Simulation summary

[r2SCAN] trigonal Na₂SrO₂ in P3̄m1, lanthanum at the strontium position (LaSr), substitution level 1/6 (remark: doubtful): change in average atomic volume = 2.855 %